Calculated properties

- α-BBO, n-type conduction: r²SCAN+SOC highest power factor over relaxation time (300 K) 3.3 ×10¹⁰ W/(m K² s), highest power factor over relaxation time (600 K) 9.3 ×10¹⁰ W/(m K² s), highest power factor over relaxation time (900 K) 15 ×10¹⁰ W/(m K² s)
- Cs2Pd3S4 in Fmmm, no. 69, n-type conduction: HSE06+SOC highest power factor over relaxation time (300 K) 25 ×10¹⁰ W/(m K² s), highest power factor over relaxation time (600 K) 41 ×10¹⁰ W/(m K² s), highest power factor over relaxation time (900 K) 45 ×10¹⁰ W/(m K² s)
- InP5 in Pmc2_1, no. 26, n-type conduction: HSE06+SOC highest power factor over relaxation time (300 K) 10 ×10¹⁰ W/(m K² s), highest power factor over relaxation time (600 K) 25 ×10¹⁰ W/(m K² s), highest power factor over relaxation time (900 K) 38 ×10¹⁰ W/(m K² s)
- LaPdP in P6_3/mmc, no. 194, n-type conduction: HSE06+SOC highest power factor over relaxation time (600 K) 5.2 ×10¹⁰ W/(m K² s), highest power factor over relaxation time (900 K) 9.6 ×10¹⁰ W/(m K² s)
- Ho2O2(SO4) in C2/c, holes: HSE06 highest power factor over relaxation time (300 K) 43 ×10¹⁰ W/(m K² s), highest power factor over relaxation time (600 K) 57 ×10¹⁰ W/(m K² s), highest power factor over relaxation time (900 K) 56 ×10¹⁰ W/(m K² s)
- NaNbSe2 in P6_3/mmc, no. 194, n-type conduction: HSE06+SOC highest power factor over relaxation time (300 K) 22 ×10¹⁰ W/(m K² s), highest power factor over relaxation time (600 K) 59 ×10¹⁰ W/(m K² s), highest power factor over relaxation time (900 K) 90 ×10¹⁰ W/(m K² s)
- HgP2 in P6_3/mmc, no. 194, p-type carriers: r²SCAN+SOC (remark: The undoped crystal's own electrons and holes change the coefficient by 10 μV/K or more up to 10¹⁹ per cm³ at 600 K and up to 10²⁰ at 900 K, and the second set's often at heavier doping and lower temperature too. Those values, of which some even have their sign reversed, hang on the gap, and on giving electrons and holes the same relaxation time. r2SCAN usually makes a gap too narrow. HSE06 gives these bands a gap of 0.27 eV) highest power factor over relaxation time (with a coefficient of at least 100 microvolt per K, 300 K) 60 ×10¹⁰ W/(m K² s)
- GaAl3Sb4 in P-43m, no. 215, p-type carriers: r²SCAN+SOC (remark: The undoped crystal's own electrons and holes change the coefficient by 10 μV/K or more up to 10¹⁸ per cm³ at 900 K, and the second set's often at heavier doping and lower temperature too. Those values hang on the gap, and on giving electrons and holes the same relaxation time. r2SCAN usually makes a gap too narrow. HSE06 gives these bands a gap of 0.90 eV) highest power factor over relaxation time (with a coefficient of at least 100 microvolt per K, 900 K) 34 ×10¹⁰ W/(m K² s)
- InSeF in C2/m, no. 12, n-type conduction: r²SCAN+SOC highest power factor over relaxation time (300 K) 2.1 ×10¹⁰ W/(m K² s), highest power factor over relaxation time (600 K) 5.7 ×10¹⁰ W/(m K² s), highest power factor over relaxation time (900 K) 10 ×10¹⁰ W/(m K² s)
- tin diselenide (SnSe2) in R-3m, no. 166, p-type carriers: r²SCAN+SOC (remark: The undoped crystal's own electrons and holes change the coefficient by 10 μV/K or more up to 10¹⁹ per cm³ at 600 K and up to 10²⁰ at 900 K, and the second set's often at heavier doping and lower temperature too. Those values, of which some even have their sign reversed, hang on the gap, and on giving electrons and holes the same relaxation time. r2SCAN usually makes a gap too narrow. HSE06 gives these bands a gap of 0.95 eV) highest power factor over relaxation time (300 K) 66 ×10¹⁰ W/(m K² s), highest power factor over relaxation time (600 K) 110 ×10¹⁰ W/(m K² s), highest power factor over relaxation time (900 K) 140 ×10¹⁰ W/(m K² s)
- Hg2SnSiAs4 in I-4, no. 82, p-type carriers: r²SCAN+SOC (remark: The undoped crystal's own electrons and holes change the coefficient by 10 μV/K or more up to 10¹⁹ per cm³ at 300 K, up to 10²⁰ at 600 K and up to 10²⁰ at 900 K, and the second set's often at heavier doping and lower temperature too. Those values, of which some even have their sign reversed, hang on the gap, and on giving electrons and holes the same relaxation time. r2SCAN usually makes a gap too narrow) highest power factor over relaxation time (300 K) 8.8 ×10¹⁰ W/(m K² s), highest power factor over relaxation time (600 K) 31 ×10¹⁰ W/(m K² s), highest power factor over relaxation time (900 K) 53 ×10¹⁰ W/(m K² s)
- SmAuSn in P6_3mc, no. 186, n-type conduction: HSE06 highest power factor over relaxation time (300 K) 6.4 ×10¹⁰ W/(m K² s), highest power factor over relaxation time (600 K) 16 ×10¹⁰ W/(m K² s), highest power factor over relaxation time (900 K) 22 ×10¹⁰ W/(m K² s)
- SrAg2SiSe2S2 in C2, no. 5, n-type conduction: r²SCAN+SOC (remark: The undoped crystal's own electrons and holes change the coefficient by 10 μV/K or more up to 10¹⁸ per cm³ at 900 K, and the second set's often at heavier doping and lower temperature too. Those values hang on the gap, and on giving electrons and holes the same relaxation time. r2SCAN usually makes a gap too narrow. HSE06 gives these bands a gap of 1.35 eV) highest power factor over relaxation time (300 K) 2.2 ×10¹⁰ W/(m K² s), highest power factor over relaxation time (600 K) 8.9 ×10¹⁰ W/(m K² s), highest power factor over relaxation time (900 K) 17 ×10¹⁰ W/(m K² s)
- AgGaSeS in I2_12_12_1, no. 24, p-type carriers: HSE06+SOC highest power factor over relaxation time (with a coefficient of at least 100 microvolt per K, 300 K) 15 ×10¹⁰ W/(m K² s)
- Ba(OH)2·H2O in Pmc2_1, no. 26, p-type carriers: HSE06+SOC highest power factor over relaxation time (300 K) 24 ×10¹⁰ W/(m K² s), highest power factor over relaxation time (600 K) 40 ×10¹⁰ W/(m K² s), highest power factor over relaxation time (900 K) 41 ×10¹⁰ W/(m K² s)
- strontianite (strontium carbonate), p-type carriers: HSE06+SOC highest power factor over relaxation time (300 K) 18 ×10¹⁰ W/(m K² s), highest power factor over relaxation time (600 K) 31 ×10¹⁰ W/(m K² s), highest power factor over relaxation time (900 K) 37 ×10¹⁰ W/(m K² s)
- orthorhombic TiNiSi in Pnma, holes: r²SCAN+SOC (remark: The undoped crystal's own electrons and holes change the coefficient by 10 μV/K or more up to 10²¹ per cm³ at 300 K, up to 10²¹ at 600 K and up to 10²¹ at 900 K, and the second set's often at heavier doping and lower temperature too. Those values, of which some even have their sign reversed, hang on the overlap, and on giving electrons and holes the same relaxation time. HSE06 gives these bands no gap) highest power factor over relaxation time (300 K) 7.1 ×10¹⁰ W/(m K² s), highest power factor over relaxation time (600 K) 3.6 ×10¹⁰ W/(m K² s), highest power factor over relaxation time (900 K) 0.23 ×10¹⁰ W/(m K² s)
- β-NaVO3 in Pnma, holes: r²SCAN+SOC (remark: The holes are so heavy that they may hop rather than move in bands, which the calculation assumes) highest power factor over relaxation time (300 K) 17 ×10¹⁰ W/(m K² s), highest power factor over relaxation time (600 K) 20 ×10¹⁰ W/(m K² s), highest power factor over relaxation time (900 K) 22 ×10¹⁰ W/(m K² s)
- Zn2SiTe4 in I-42m, electrons: r²SCAN+SOC highest power factor over relaxation time (300 K) 4.9 ×10¹⁰ W/(m K² s), highest power factor over relaxation time (600 K) 18 ×10¹⁰ W/(m K² s), highest power factor over relaxation time (900 K) 32 ×10¹⁰ W/(m K² s)
- Sr3Al2Ge4 in C2/m, no. 12, n-type conduction: r²SCAN+SOC (remark: The undoped crystal's own electrons and holes change the coefficient by 10 μV/K or more up to 10¹⁹ per cm³ at 300 K, up to 10²⁰ at 600 K and up to 10²⁰ at 900 K, and the second set's often at heavier doping and lower temperature too. Those values, of which some even have their sign reversed, hang on the overlap, and on giving electrons and holes the same relaxation time. r2SCAN can close a real gap. HSE06 gives these bands no gap) highest power factor over relaxation time (300 K) 14 ×10¹⁰ W/(m K² s), highest power factor over relaxation time (600 K) 38 ×10¹⁰ W/(m K² s), highest power factor over relaxation time (900 K) 62 ×10¹⁰ W/(m K² s)
- Sr4Al6O12Te in I-43m, no. 217, p-type carriers: HSE06+SOC (remark: The holes are so heavy that they may hop rather than move in bands, which the calculation assumes) highest power factor over relaxation time (300 K) 7.1 ×10¹⁰ W/(m K² s), highest power factor over relaxation time (600 K) 5.5 ×10¹⁰ W/(m K² s), highest power factor over relaxation time (900 K) 4.1 ×10¹⁰ W/(m K² s)
- SrTa2N4 in Cmcm, no. 63, p-type carriers: HSE06+SOC highest power factor over relaxation time (300 K) 18 ×10¹⁰ W/(m K² s), highest power factor over relaxation time (600 K) 40 ×10¹⁰ W/(m K² s), highest power factor over relaxation time (900 K) 53 ×10¹⁰ W/(m K² s)
- PMCA CZTS, n-type conduction: HSE06+SOC highest power factor over relaxation time (300 K) 3.3 ×10¹⁰ W/(m K² s), highest power factor over relaxation time (600 K) 9.9 ×10¹⁰ W/(m K² s), highest power factor over relaxation time (900 K) 18 ×10¹⁰ W/(m K² s)
- YAlTeO6 in P-31c, no. 163, n-type conduction: r²SCAN+SOC highest power factor over relaxation time (300 K) 9.9 ×10¹⁰ W/(m K² s), highest power factor over relaxation time (600 K) 22 ×10¹⁰ W/(m K² s), highest power factor over relaxation time (900 K) 29 ×10¹⁰ W/(m K² s)
- Li(NH3)I in Cmc2_1, no. 36, p-type carriers: r²SCAN+SOC highest power factor over relaxation time (300 K) 8.3 ×10¹⁰ W/(m K² s), highest power factor over relaxation time (600 K) 18 ×10¹⁰ W/(m K² s), highest power factor over relaxation time (900 K) 23 ×10¹⁰ W/(m K² s)
- samarium oxychloride (SmOCl) in P4/nmm, no. 129, n-type conduction: HSE06 highest power factor over relaxation time (300 K) 6.1 ×10¹⁰ W/(m K² s), highest power factor over relaxation time (600 K) 34 ×10¹⁰ W/(m K² s), highest power factor over relaxation time (900 K) 59 ×10¹⁰ W/(m K² s)
- YBiV2O8 in I-4m2, electrons: HSE06+SOC highest power factor over relaxation time (300 K) 12 ×10¹⁰ W/(m K² s), highest power factor over relaxation time (600 K) 22 ×10¹⁰ W/(m K² s), highest power factor over relaxation time (900 K) 26 ×10¹⁰ W/(m K² s)
- AlV3O9 in C2/c, electrons: HSE06+SOC (remark: The electrons are so heavy that they may hop rather than move in bands, which the calculation assumes) highest power factor over relaxation time (300 K) 6.2 ×10¹⁰ W/(m K² s), highest power factor over relaxation time (600 K) 7.9 ×10¹⁰ W/(m K² s), highest power factor over relaxation time (900 K) 8.3 ×10¹⁰ W/(m K² s)
- Ca5(PO4)3F in P63/m, electrons: r²SCAN+SOC highest power factor over relaxation time (300 K) 3.0 ×10¹⁰ W/(m K² s), highest power factor over relaxation time (600 K) 8.0 ×10¹⁰ W/(m K² s), highest power factor over relaxation time (900 K) 13 ×10¹⁰ W/(m K² s)
- Rb2Au3Tl in Pmma, no. 51, p-type carriers: r²SCAN+SOC (remark: The undoped crystal's own electrons and holes change the coefficient by 10 μV/K or more up to 10²⁰ per cm³ at 300 K, up to 10²⁰ at 600 K and up to 10²¹ at 900 K, and the second set's often at heavier doping and lower temperature too. Those values, of which some even have their sign reversed, hang on the overlap, and on giving electrons and holes the same relaxation time. r2SCAN can close a real gap. HSE06 gives these bands no gap) highest power factor over relaxation time (300 K) 0.60 ×10¹⁰ W/(m K² s), highest power factor over relaxation time (600 K) 1.7 ×10¹⁰ W/(m K² s), highest power factor over relaxation time (900 K) 3.0 ×10¹⁰ W/(m K² s)
- Ag2BiScSe4 in P2/m, holes: r²SCAN+SOC (remark: The undoped crystal's own electrons and holes change the coefficient by 10 μV/K or more up to 10¹⁸ per cm³ at 600 K and up to 10¹⁹ at 900 K, and the second set's often at heavier doping and lower temperature too. Those values hang on the gap, and on giving electrons and holes the same relaxation time. r2SCAN usually makes a gap too narrow. HSE06 gives these bands a gap of 0.70 eV) highest power factor over relaxation time (with a coefficient of at least 100 microvolt per K, 300 K) 3.4 ×10¹⁰ W/(m K² s)
- BiTeSe in C2/m, no. 12, n-type conduction: HSE06+SOC highest power factor over relaxation time (300 K) 13 ×10¹⁰ W/(m K² s), highest power factor over relaxation time (600 K) 30 ×10¹⁰ W/(m K² s), highest power factor over relaxation time (900 K) 44 ×10¹⁰ W/(m K² s)